Calculated properties

We ran HSE06 + SOC on holes in SrZr$_4$(PO$_4$)$_6$ (space group R$\bar{3}$) (remark: The holes are so heavy that they may hop rather than move in bands, which the calculation assumes) and found that its Seebeck coefficient at 600 K (doping 1e+18 per cm³) is 815 μV/K, its Seebeck coefficient at 600 K (doping 1e+19 per cm³) is 617 μV/K, its Seebeck coefficient at 600 K (doping 1e+20 per cm³) is 418 μV/K and its Seebeck coefficient at 600 K (doping 1e+21 per cm³) is 218 μV/K.

We ran r²SCAN+rVV10 on BaSrTeSe (space group R3m) (temperature: 300 K) and found that its cubic forces at classical thermal displacements percent of harmonic is 19, its four phonon percent of heat carrying phonons scattering is 13 and its tunnelling percent of conductivity is 1.

We ran r²SCAN on Li$_2$PtCu(211) surface (space group Fm$\bar{3}$m) and found that its work function is 3.40 eV.

When holes in BaSb$_3$ (space group C2/m) is calculated with r²SCAN + SOC (remark: The undoped crystal's own electrons and holes change the coefficient by 10 μV/K or more up to 10²⁰ per cm³ at 300 K, up to 10²⁰ at 600 K and up to 10²¹ at 900 K, and the second set's often at heavier doping and lower temperature too. Those values, of which some even have their sign reversed, hang on the overlap, and on giving electrons and holes the same relaxation time. r2SCAN can close a real gap. HSE06 gives these bands no gap), the Seebeck coefficient at 300 K (doping 1e+18 per cm³) is 2 μV/K, the Seebeck coefficient at 300 K (doping 1e+19 per cm³) is 2 μV/K, the Seebeck coefficient at 300 K (doping 1e+20 per cm³) is 3 μV/K and the Seebeck coefficient at 300 K (doping 1e+21 per cm³) is 3 μV/K.

We ran r²SCAN+D3(BJ) on a sheet of H$_2$HgNCl (space group Pmma) (number of layers: 2) and found that its cleavage energy is 1.71 J/m2.

We ran r²SCAN on Sr$_2$CN$_2$H$_2$ (space group P$\bar{3}$m1) and found that its formation energy is -0.86 eV/atom.

We ran HSE06 on Co$_2$CrGaO$_6$ (space group R3) and found that its onset of strong absorption (10 per μm) is 2.972 eV, its reflectance at 589 nm is 29.82 %, its refractive index at 589 nm is 3.406, its extinction coefficient at 589 nm is 0.000, its refractive index at 193 nm is 2.056 and its extinction coefficient at 193 nm is 1.242.

We ran PBEsol on BaCaMo4O8 (space group Amm2) (+3.6% uniaxial strain along [001]) and found that its lowest optical phonon at the zone centre (negative if imaginary) is 83.62 cm⁻¹.